DFT results

At the r²SCAN+rVV10 level, monolayer GeSe on TaS2 shows an unrelaxed W_sep of 0.410 J/m2, an equilibrium interlayer distance deq of 3.09 angstrom, a contact work function of 6.07 eV and a sheet-induced vacuum level shift of -0.875 eV.
According to r²SCAN+rVV10, single-layer MoTe₂ in contact with Sb(011̄2) has an unrelaxed W_sep of 0.387 J/m2, an equilibrium interlayer distance deq of 3.46 angstrom, a contact work function of 4.25 eV and a sheet-induced vacuum level shift of 0.0591 eV.
According to r²SCAN+rVV10, single-layer PbI₂ in contact with TaN(110) (remark: the sheet didn't stay whole) has an unrelaxed W_sep of 2.377 J/m2, an equilibrium interlayer distance deq of 2.699 angstrom, a contact work function of 4.295 eV and a sheet-induced vacuum level shift of 0.230 eV.
At the r²SCAN+rVV10 level, single-layer SnSe in contact with RuAl(110) (remark: the sheet didn't stay whole) shows an unrelaxed W_sep of 3.011 J/m2, an equilibrium interlayer distance deq of 2.208 angstrom, a contact work function of 4.859 eV and a sheet-induced vacuum level shift of -0.518 eV.
According to r²SCAN+rVV10, single-layer GeS in contact with TiN(110) (remark: the sheet didn't stay whole) has an unrelaxed W_sep of 3.04 J/m2, an equilibrium interlayer distance deq of 2.06 angstrom, a contact work function of 3.06 eV and a sheet-induced vacuum level shift of 1.50 eV.
At the r²SCAN+rVV10 level, single-layer antimonene in contact with VS₂ shows an unrelaxed W_sep of 0.308 J/m2, an equilibrium interlayer distance deq of 3.228 angstrom, a contact work function of 5.669 eV and a sheet-induced vacuum level shift of -0.808 eV.
At the r²SCAN+rVV10 level, single-layer MoSe₂ in contact with W(111) shows an unrelaxed W_sep of 1.977 J/m2, an equilibrium interlayer distance deq of 1.961 angstrom and a contact work function of 4.179 eV.
According to r²SCAN+rVV10, monolayer GaS on HfTe2 has an unrelaxed W_sep of 0.216 J/m2, an equilibrium interlayer distance deq of 3.632 angstrom, a contact work function of 4.865 eV and a sheet-induced vacuum level shift of -0.060 eV.
According to r²SCAN+rVV10, single-layer Sb₂Te₃ in contact with Ta(111) (remark: the sheet didn't stay whole) has an unrelaxed W_sep of 4.95 J/m2, an equilibrium interlayer distance deq of 1.33 angstrom, a contact work function of 3.91 eV and a sheet-induced vacuum level shift of 0.741 eV.
At the r²SCAN+rVV10 level, monolayer GaS on RuO2(110) shows an unrelaxed W_sep of 0.345 J/m2, an equilibrium interlayer distance deq of 2.43 angstrom, a contact work function of 5.48 eV and a sheet-induced vacuum level shift of -0.0794 eV.
According to r²SCAN+rVV10, monolayer h-BN on Ti(10-10) has an unrelaxed W_sep of 1.635 J/m2, an equilibrium interlayer distance deq of 2.169 angstrom, a contact work function of 3.939 eV and a sheet-induced vacuum level shift of -0.810 eV.
According to r²SCAN+rVV10, single-layer BiOI in contact with Pb(111) has an unrelaxed W_sep of 0.315 J/m2, an equilibrium interlayer distance deq of 3.60 angstrom, a contact work function of 3.81 eV and a sheet-induced vacuum level shift of 0.480 eV.
According to r²SCAN+rVV10, single-layer PtS₂ in contact with Pt(100) has an unrelaxed W_sep of 1.90 J/m2, an equilibrium interlayer distance deq of 2.08 angstrom, a contact work function of 5.82 eV and a sheet-induced vacuum level shift of -0.436 eV.
At the r²SCAN+rVV10 level, single-layer SnS in contact with Ru(101̄0) shows an unrelaxed W_sep of 2.809 J/m2, an equilibrium interlayer distance deq of 1.614 angstrom, a contact work function of 4.894 eV and a sheet-induced vacuum level shift of -1.199 eV.
At the r²SCAN+rVV10 level, single-layer WSi₂N₄ in contact with Pd(111) shows an unrelaxed W_sep of 0.637 J/m2, an equilibrium interlayer distance deq of 2.76 angstrom, a contact work function of 5.30 eV and a sheet-induced vacuum level shift of -1.12 eV.
At the r²SCAN+rVV10 level, single-layer α-In₂Se₃ (tetrahedral In down) in contact with Pb(111) shows an unrelaxed W_sep of 0.334 J/m2, an equilibrium interlayer distance deq of 3.38 angstrom, a contact work function of 3.81 eV and a sheet-induced vacuum level shift of 1.61 eV.